Computed values

When cubic Ac$_2$ZnTiO$_6$ (Fm$\bar{3}$m, No. 225) is calculated with HSE, the calculated band gap is 4.66 eV. When tetragonal CsY$_4$In$_5$ (P4/mmm, No. 123) is calculated with GGA-PBE, the formation energy is -0.39 eV/atom. When tetragonal FeCoRh$_3$Sn (I4/mmm, No. 139) is calculated with r²SCAN, the shear modulus is 53 GPa and the Young's modulus is 146 GPa. When epsilon-TiH$_2$ (I4/mmm, No. 139) (+1.12% shear strain between [001] and [110]) is calculated with PET-OMAD-S (machine-learned potential), the lowest optical phonon at the zone centre (negative if imaginary) is 1152 cm⁻¹. When MnCoIrSi (R-3m) is calculated with r²SCAN, the density is 11.31 g/cm³, the energy above competing phases is 19 meV/atom, the cohesive energy is 5.48 eV/atom and the states at Fermi level is 0.33 per eV per atom. When ZrCu3Be2 (P6/mmm) is calculated with r²SCAN, the density is 6.77 g/cm³, the energy above competing phases is 52 meV/atom, the cohesive energy is 4.32 eV/atom and the states at Fermi level is 0.52 per eV per atom. We ran r²SCAN+rVV10 on trigonal AgC$_2$N$_3$ (P3$_1$21, No. 152) and found that its magnetic moment is 0.00 μB/atom. When orthorhombic MgS$_2$ (Pnnm, No. 58) is calculated with r²SCAN, the shear modulus is 35.7 GPa and the Young's modulus is 90.6 GPa. When cubic Ra$_2$GaTaO$_6$ (Fm$\bar{3}$m, No. 225) is calculated with r²SCAN, the electronic permittivity by r2SCAN is 4.60. We ran r²SCAN+rVV10 on triclinic BaCdP$_2$O$_7$ (P$\bar{1}$, No. 2) and found that its formation energy is -2.64 eV/atom. When monoclinic NiMnO(SO$_4$) (C2/m, No. 12) is calculated with r²SCAN, the density is 3.65 g/cm³ and the cohesive energy is 4.63 eV/atom. When tetragonal BaPbBr$_2$F$_2$ (P4mm, No. 99) is calculated with r²SCAN, static, by perturbation theory, the powder-averaged static d is 3.13 pm/V and the largest static d for like polarisations is 3.73 pm/V. When CaInAlS4 (I-4) is calculated with r²SCAN, the formation energy is -1.38 eV/atom. We ran GGA-PBEsol on cubic Rb$_2$Te (Fm$\bar{3}$m, No. 225) (on the lattice of Rb2Se) and found that its electron effective mass is 0.29 m_e. When orthorhombic K$_2$NaNbO$_4$ (Amm2, No. 38) is calculated with r²SCAN, the density is 3.13 g/cm³ and the cohesive energy is 4.78 eV/atom. We ran r²SCAN on tetragonal InAl$_2$PAs$_2$ (I$\bar{4}$m2, No. 119) (remark: doubtful) and found that its electron effective mass is 0.16 m_e. When tetragonal BaRu$_2$P$_2$ (I4/mmm, No. 139) is calculated with GGA-PBEsol, the resistivity at 300 K of a square wire 8 nm wide is 42.1 μΩ cm. When tetragonal Rb$_2$SnO$_2$F$_2$ (I4/mmm, No. 139) (gap: HSE06) is calculated with the Bethe-Salpeter equation (on r²SCAN's bands), the binding energy of the lowest singlet exciton by the Bethe-Salpeter equation is 0.784 eV, the height of the first bright exciton above the lowest singlet is 0.000 meV, the total oscillator strength of the first bright exciton is 1.18 per nm³, the best-polarised oscillator strength of the first bright exciton is 1.8 per nm³ and the height of the lowest singlet exciton above the lowest triplet is 140.5 meV. We ran r²SCAN on BaCd4As3 (R-3m) and found that its density is 6.34 g/cm³, its energy above competing phases is 73 meV/atom, its cohesive energy is 2.35 eV/atom and its states at Fermi level is 0.20 per eV per atom. We ran HSE (33% exact exchange) defect energies in mass action on GaSb, doped with 10^19.95 cm⁻³ Zn, grown at 700 °C with anion share 0.9 and found that its log10 of the holes per cm³ is 19.95, its log10 of the solubility per cm³ is 20.64 and its supersaturation is -0.372 eV. We ran r²SCAN on Rh7Ga8 (R-3m) and found that its density is 9.99 g/cm³, its energy above competing phases is 2 meV/atom, its cohesive energy is 4.74 eV/atom and its states at Fermi level is 0.19 per eV per atom. We ran PBE+D3(BJ) on a 2D form of 1T-TiSe$_2$ (2 layers) and found that its cleavage energy is 0.60 J/m2. We ran DFT-LDA on monoclinic ordered In$_{0.75}$Al$_{0.25}$As (Cm, No. 8) and found that its volume is 25.9 Å³/atom. We ran GGA-PBE on a 2D form of orthorhombic BiSbSe$_2$I$_2$ (Pmc2$_1$, No. 26) (2 layers) and found that its surface electron affinity is 4.63 eV.